Hf5Si3 (#193) by Ziman's formula (on r2SCAN's electron-phonon coupling, with PBEsol's spin-orbit correction) -> temperature coefficient of the phonon-limited resistivity at 300 K 0.365 % per K